First-principles data

EuMgRuH6 (europium magnesium ruthenium hydride) (F-43m), Eu-151 Mossbauer data by r2SCAN → Eu isomer shift δ (vs. EuF3) -9.2 mm/s, quadrupole coupling eQV_zz at the Eu site 0.00 mm/s